Calculated properties

Calculations on Hf3PbO8 (Immm) with hybrid DFT (HSE06) yield a volume of the unit cell (Z = 2) of 305.5 Å³. Calculations on MgSc2HfO6 (R3) with MS0 yield a volume of the unit cell (hexagonal axes) of 348.8 Å³, a number of formula units Z of 3 and a volume per atom of 11.63 Å³. With r2SCAN+rVV10, we obtain for AgHg2BSe4 (I-4) a volume of the unit cell of 380.3 Å³, a number of formula units Z of 2 and a volume per atom of 23.77 Å³. Calculations on K2Li2PtO4 (C2/m) with DFT-PBEsol yield a volume of the unit cell of 214.9 Å³ and a number of atoms in the cell of 18. With DFT (r2SCAN), we obtain for Ti2N (P4/nmm) a volume of the unit cell (Z = 2) of 73.14 Å³. With DFT-PBEsol, we obtain for LiSr3CeMgCd4As7 (R3m) a volume of the unit cell (hexagonal axes) of 1261 Å³ and a number of atoms in the cell of 51. With r2SCAN+D4, we obtain for 2H-MoSe2 a volume of the unit cell of 127.6 Å³, a number of formula units Z of 2 and a volume per atom of 21.26 Å³. Calculations on Cd2Mg4S5Se (R3m) with PET-OMAD-S (machine-learned potential) yield a volume of the unit cell (hexagonal axes) of 858.0 Å³ and a number of formula units Z of 3. Calculations on Cd9Zn2HgS12 (Cm) with DFT-PBEsol yield a volume of the unit cell (Z = 2) of 1145 Å³. Calculations on (CH6N3)(H2AsO4) (P21/c) with HSE06+D3 yield a volume of the unit cell of 631.0 Å³, a number of formula units Z of 4 and a volume per atom of 9.280 Å³. With DFT (r2SCAN), we obtain for Ba7PbSi4O16 (Pm) a volume of the unit cell (28 atoms) of 441.8 Å³ and a volume per atom of 15.78 Å³. With r2SCAN+rVV10, we obtain for Al2Ge2O7 (P21/c) a volume of the unit cell (22 atoms) of 247.9 Å³. With DFT (r2SCAN), we obtain for Th2Ti4H9 (R3) a volume of the unit cell (hexagonal axes, 45 atoms) of 479.7 Å³. Calculations on Li6BeO4 (Pmmn) with DFT (r2SCAN) yield a volume of the unit cell of 178.4 Å³, a number of formula units Z of 2 and a volume per atom of 8.110 Å³. Calculations on MgFeCo2 (Fm-3m) with DFT-PBE yield a volume of the unit cell of 196.5 Å³, a number of formula units Z of 4 and a volume per atom of 12.28 Å³. Calculations on InTi3Se6 (R-3) with r2SCAN+rVV10 yield a volume of the unit cell (hexagonal axes, Z = 3) of 765.3 Å³ and a volume per atom of 25.51 Å³. Calculations on TiAg3 (P63/mmc) with hybrid DFT (HSE06) (remark: doubtful) yield a volume of the unit cell (8 atoms) of 141.9 Å³. With DFT-PBEsol, we obtain for Fe2CoNi (I-4m2) a volume of the unit cell (8 atoms) of 86.53 Å³. With vdW-DF3-opt1, we obtain for SnSiSe3 (R-3) a volume of the unit cell (hexagonal axes) of 741.0 Å³ and a number of formula units Z of 6. With PET-OMat-S (machine-learned potential), we obtain for ZrTiSi4 (F222) a volume of the unit cell (24 atoms) of 372.7 Å³. Calculations on K5BiO5 (C2/c) with DFT (r2SCAN) yield a volume of the unit cell of 859.8 Å³ and a number of formula units Z of 4. Calculations on AgGeSiAs3 (P1) with SevenNet-0 (machine-learned potential) yield a volume of the unit cell (Z = 1) of 143.9 Å³ and a volume per atom of 23.98 Å³. With DFT (r2SCAN), we obtain for PbAl2O(BO3)2 (R32) a volume of the unit cell (hexagonal axes, Z = 3) of 509.4 Å³. With Stillinger-Weber (force field), we obtain for Hg3SeTe2 (P3m1) a volume of the unit cell of 190.6 Å³ and a number of atoms in the cell of 6. Calculations on K2BiF6 (P-3m1) with SevenNet-0 (machine-learned potential) yield a volume of the unit cell of 159.9 Å³ and a number of atoms in the cell of 9. Calculations on ZrNbNiP (P21/m) with r2SCAN+rVV10 yield a volume of the unit cell of 123.3 Å³, a number of atoms in the cell of 8 and a volume per atom of 15.41 Å³. Calculations on ZrIrCoAl (F-43m) with PET-OMat-S (machine-learned potential) yield a volume of the unit cell (16 atoms) of 243.8 Å³. Calculations on MgZn3Se4 (P-43m) with hybrid DFT (HSE06) yield a volume of the unit cell of 191.1 Å³ and a number of formula units Z of 1. Calculations on In5Te3 (Cmcm) with r2SCAN+rVV10 yield a volume of the unit cell (32 atoms) of 946.6 Å³. With DFT (r2SCAN), we obtain for Th5Co2Pd13 (C2/m) a volume of the unit cell (Z = 2) of 717.2 Å³. Calculations on Pt2PdAl (Fmmm) with DFT-PBEsol yield a volume of the unit cell (Z = 8) of 462.2 Å³. With DFT-PBEsol, we obtain for TiW4 (Fmmm) a volume of the unit cell (Z = 4) of 313.3 Å³.